First-principles data

* monoclinic NiCaBa (#11): r2SCAN cell volume (6 atoms) 213.2 Å³
* hexagonal Al2Cu4CaSr (#187): r2SCAN unit cell volume 161.5 Å³, number of formula units Z 1